Calculated properties

* monoclinic LaBO3, Mg dopant on a La site (MgLa): r2SCAN with HSE06 band edges (remark: further charges may be stable) (0/-1) defect level above the top of the valence band 1.27 eV, (0/-1) defect level below the bottom of the conduction band 4.99 eV
* SmFeO3 [R3c]: r2SCAN (remark: 4f moments left out) maximum local moment m_max 3.77 μ_B, magnetisation μ_0M 0.00 T, energy by which FM order is favored over the best competing order -315 meV per magnetic atom; vs experiment: SmFeO3 (orthorhombically distorted perovskite, Pnma): saturation magnetisation 0.00839 T
* Ca2ZnO3 [P-3m1]: HSE06 computed E_gap 4.76 eV
* BaFe2IrO6(O2) [C2/m]: r2SCAN+U modulus of the Fe atomic spin moment with SO coupling 3.73 μ_B, modulus of the Ir atomic spin moment with SO coupling 0.86 μ_B
* Sr2AgAuSb2 [P-6m2], 121Sb Mössbauer spectroscopy: r2SCAN+rVV10 ⟨δ⟩ relative to InSb 1.53 mm/s
* Sc3AgN [Imma]: r2SCAN lightness in the CIE L*a*b* color space 70, CIE a* -2, CIE b* 3, CIELAB chroma C* 4
* ordered CdSe0.5S0.5 [P-4m2], Li dopant on a Cd site (LiCd): DD-RSH-CAM (remark: further charges may be stable) (+1/-1) defect level above the top of the valence band 0.55 eV, (+1/-1) defect level below the bottom of the conduction band 1.71 eV
* SrLa2Cr2O7 [I4/mmm]: r2SCAN+U shifted to the HSE06 gap long-wavelength refractive index 2.12, electronic dielectric constant 4.49, real refractive index (589 nm) 2.17, long-wavelength Δn 0.043, birefringence (λ = 589 nm) 0.047, Abbe number (ν_d) 31
* LiHoW2O8 [P2/c]: r2SCAN shifted to the HSE06 gap n_b(589 nm) 2.08, refractive index at 589 nm for light polarized almost perpendicular to the bc plane 2.11, index of refraction at 589 nm for light polarized 9° from the c-axis 2.19
* CrBON [Pmc2_1]: r2SCAN specific isochoric heat capacity c_v at T = 298 K 0.635 J/(g K)
* KNaCuSi4O10 [P-1]: r2SCAN+U formation energy relative to the convex hull 0.0 meV/atom, calculated density 2.91 g/cm³; vs experiment: density 2.75 g/cm³ (litidionite, triclinic)
* La7SbAs5 [Cmcm]: r2SCAN+rVV10 computed E_gap 0.00 eV
* MnO [Cmc2_1], (001)-plane biaxial strain: -3%: LDA+U net magnetic moment μ 0.00 μB/atom
* RbTlCuCl5 [C2/c]: r2SCAN+rVV10 atomic volume 28.2 Å3/atom
* Sr2InSn [P2_1/m]: r2SCAN total DOS at the Fermi energy calculated with SOC 0.45 per eV per atom
* Ni2Te4I [C2/m]: r2SCAN+rVV10 energy barrier for interlayer sliding 1.14 meV Å⁻²